When mobile electrons in AgCuAl$_{2}$Se$_{4}$ (I-42m) is calculated with HSE06 with spin–orbit coupling, the Seebeck coefficient at 900 K and a carrier concentration of 1e+18 cm⁻³ is -414 μV/K, the Seebeck coefficient at 900 K and a carrier concentration of 1e+19 cm⁻³ is -224 μV/K and the Seebeck coefficient at 900 K and a carrier concentration of 1e+20 cm⁻³ is -82 μV/K. When Y2ScAl6 (P6/mmm) is calculated with r2SCAN meta-GGA, the formation energy is -0.51 eV atom⁻¹. We ran r2SCAN meta-GGA on Co2Ni5Cu2 (C2/m) and found that its magnetization is 0.84 T and its electron spin polarisation at ε$_{F}$ is -61 %. We ran PET-MAD-S 1.6 (machine-learned potential) on MgSn$_{2}$As$_{2}$ (R-3m) and found that its G$_{VRH}$ is 26.36 GPa, its Young's modulus E in the Hill approximation is 65.83 GPa, its elastic stiffness constant C$_{11}$ is 91.05 GPa, its elastic stiffness constant C$_{12}$ is 28.44 GPa, its elastic stiffness constant C$_{13}$ is 26.85 GPa and its elastic stiffness constant C$_{33}$ is 56.81 GPa. We ran r2SCAN meta-GGA on CaAu2Ga5 (C2/m) and found that its CIE 1976 lightness is 86, its CIELAB a* is 0.00, its color parameter b* is 0.00 and its chroma C* is 0.00. We ran r2SCAN meta-GGA on YMg$_{12}$ (I4/mmm) and found that its formation energy is -0.03 eV atom⁻¹. When ZrV$_{2}$Al$_{5}$ (I4/mmm) is calculated with r2SCAN meta-GGA, the V–Al nearest-neighbor distance is 2.68 Å and the Zr–Al nearest-neighbor distance is 2.78 Å. We ran r2SCAN meta-GGA on CaRhAu (Imma) and found that its rhodium 4d occupation number per atom is 8.7, its band center ε_4d − E$_{F}$ of occupied Rh states is -1.94 eV, its gold 5d occupation number per atom is 9.7 and its band center ε_5d − E$_{F}$ of occupied Au states is -5.06 eV. We ran r2SCAN with HSE06 band edges on Zn incorporated on the Si sublattice ($\mathrm{Zn_{Si}}$) in quartz (silica) (P3$_{2}$21) (remark: further charges may be stable) and found that its (-1/-2) level relative to the valence band maximum is 4.45 eV and its (-1/-2) level's depth below the conduction band minimum is 3.33 eV. We ran HSE06 hybrid DFT on a Si-site vacancy ($\mathrm{V_{Si}}$) in BeSiAsP (Cc) (remark: further charges may be stable) and found that its (+2/+1) level relative to the valence band maximum is 0.26 eV, its (+2/+1) level's depth below the conduction band minimum is 1.45 eV, its (+1/0) level relative to the valence band maximum is 0.67 eV, its (+1/0) level's depth below the conduction band minimum is 1.04 eV, its (0/-2) level relative to the valence band maximum is 1.70 eV and its (0/-2) level's depth below the conduction band minimum is 0.01 eV. We ran HSE06 hybrid DFT on TaMoN$_{2}$ (Pmm2) (Pmm2 order with 50% unlike pairs) (remark: doubtful: it includes the strain energy of another functional's geometry) and found that its total energy with respect to the Pmm2 configuration with 17% unlike-atom pairs is -17.64 meV/atom. We ran r2SCAN+rVV10 with HSE06 band edges on the Cu$_{2}$WS$_{4}$/phosphorene vdW heterojunction (remark: this method failed a lab check: barrier for holes) and found that its valence-band offset (phosphorene minus Cu$_{2}$WS$_{4}$) is 0.947 eV. When gallium arsenate (I-4) is calculated with r2SCAN meta-GGA, the average electron effective mass is 0.50 m_0. We ran r2SCAN+rVV10 on C$_{15}$H$_{12}$CdN$_{4}$O$_{4}$ (P-1) and found that its nitrogen 2p occupation number per atom is 3.4, its occupied N 2p band centre relative to the VBM is -4.75 eV, its hydrogen 1s occupation number per atom is 0.7 and its occupied H 1s band centre relative to the VBM is -6.13 eV. When holes in Ba2TaN3 (C2/c) is calculated with r2SCAN with spin–orbit coupling, the Seebeck coefficient at 600 K and a carrier concentration of 1e+18 cm⁻³ is 784 μV/K, the Seebeck coefficient at 600 K and a carrier concentration of 1e+19 cm⁻³ is 585 μV/K, the Seebeck coefficient at 600 K and a carrier concentration of 1e+20 cm⁻³ is 387 μV/K and the Seebeck coefficient at 600 K and a carrier concentration of 1e+21 cm⁻³ is 194 μV/K. When SbSeBr (Pnma) is calculated with HSE06+D3, the calculated minimum direct band gap is 2.13 eV, the ρ is 5.73 g/cm³ and the energy above the lowest-energy combination of other phases is -28 meV/atom. When it is measured, the density is 5.57 g/cm³ (298 K, X-ray). We ran r2SCAN meta-GGA on ordered Sc$_{0.125}$Ga$_{0.875}$N (Cm) (at 300 K) and found that its median mean free path Λ of thermal energy carriers is 320 nm, its thermal-conductivity-weighted median phonon group velocity is 3.7 km/s and its median heat-carrier lifetime is 71 ps. When Ag$_{2}$PdF$_{4}$ (I4/mmm) is calculated with r2SCAN meta-GGA, the Ag phonon band center is 77 cm-1, the Pd phonon band center is 178 cm-1 and the F phonon band center is 264 cm-1. When Na2ScPaS4 (P2/m) is calculated with r2SCAN meta-GGA, the zz component of the Sc electric-field-gradient tensor in its principal axis system is -0.34 ×10²¹ V/m², the η of the EFG at Sc is 0.10, the absolute value of eQV_zz/h at the scandium nucleus is 1.78 MHz and the highest nuclear quadrupole resonance frequency of scandium is 0.382 MHz. We ran r2SCAN+rVV10 on Rb$_{2}$CuICl$_{3}$ (Aea2) and found that its m*$_{DOS}$ (electrons) is 12 m_0, its N$_{C}$ (300 K) is 1.1e+21 cm^-3, its splitting between the lowest CB and the next like-spin CB is 0.00 eV, its effective mass (holes) is 2.1 m_0, its hole DOS effective mass is 2.1 m_0 and its effective valence band density of states (300 K) is 7.8e+19 cm^-3. We ran r2SCAN meta-GGA on Ba$_{2}$Rh$_{4}$InSn (P-3m1) and found that its R at λ = 450 nm is 43 %, its R at λ = 550 nm is 44 %, its R at λ = 633 nm is 48 % and its R at λ = 650 nm is 49 %. When Li$_{2}$SrNpF$_{8}$ (C2) is calculated with r2SCAN+U, the magnitude of the spin contribution to the neptunium magnetic moment in the presence of SOC is 2.49 μB and the total m$_{s}$ (with SOC) is 2.87 μB per formula unit. When Sr$_{4}$As$_{2}$O (I4/mmm) is calculated with r2SCAN+rVV10, the rms atomic displacement of strontium per Cartesian direction at 298 K is 0.116 Å, the rms atomic displacement of arsenic per Cartesian direction at 298 K is 0.104 Å and the rms atomic displacement of oxygen per Cartesian direction at 298 K is 0.176 Å. When NdFe3(BO3)4 (R32) (at 300 K) is calculated with r2SCAN+U, the median mean free path Λ of thermal energy carriers is 8.5 nm, the thermal-conductivity-weighted median phonon group velocity is 2.7 km/s and the median heat-carrier lifetime is 3.0 ps. When NaTl$_{2}$MoF$_{6}$ (Fm-3m) is calculated with r2SCAN+U, the slope of E$_{g}$ versus pressure is 24.0 meV/GPa, the calculated volumetric deformation potential of the energy gap is -1.20 eV, the calculated direct band gap deformation potential ∂E$_{g}$,dir/∂ln V is -1.20 eV, the log-log slope of magnetic moment versus volume is 0.01 and the bulk modulus (K) is 49.9 GPa. We ran r2SCAN+rVV10 with HSE06 band edges on Zn on Ga's site in wurtzite GaSb (P63mc) (in the growth that favours it most) and found that its formation energy for E$_{F}$ in the middle of the band gap is -0.25 eV. We ran r2SCAN+rVV10 with HSE06 band edges on an interstitial Cu atom ($\mathrm{Cu_{i}}$) in O1-nickel dioxide (in equilibrium with the phases into which the crystal would decompose) (remark: further charges may be stable) and found that its defect formation energy at the valence band maximum (q = +2) is -2.26 eV. We ran r2SCAN shifted to the HSE06 gap on Ca2H3Br (P-3m1) and found that its ordinary-ray index of refraction at a wavelength of 589 nm is 2.25 and its RI at 589 nm (along c) is 2.08. We ran r2SCAN meta-GGA on Ca$_{4}$Pd$_{2}$N (I4/mmm) and found that its N_3d(E$_{F}$) of Ca in states/(eV·Ca atom) is 0.36, its N_4d(E$_{F}$) of Pd in states/(eV·Pd atom) is 0.071 and its N_2p(E$_{F}$) of N in states/(eV·N atom) is 0.21. When I on Se's site in InSbSe (Cm) (site 2a at 0.89 0 0.22, in the growth that favours it most) is calculated with r2SCAN+rVV10 with HSE06 band edges (remark: further charges may be stable), the formation energy for E$_{F}$ in the middle of the band gap is 0.94 eV. When electrons in Ga2TiO5 (C2/c) is calculated with HSE06 with spin–orbit coupling, the Seebeck coefficient at 900 K and a carrier concentration of 1e+18 cm⁻³ is -722 μV/K, the Seebeck coefficient at 900 K and a carrier concentration of 1e+19 cm⁻³ is -524 μV/K, the Seebeck coefficient at 900 K and a carrier concentration of 1e+20 cm⁻³ is -326 μV/K and the Seebeck coefficient at 900 K and a carrier concentration of 1e+21 cm⁻³ is -131 μV/K. When Li$_{3}$Pb (Fm-3m) is calculated with r2SCAN meta-GGA, the energy below which phonons contribute half of the electrical resistivity at 77 K is 6.2 meV.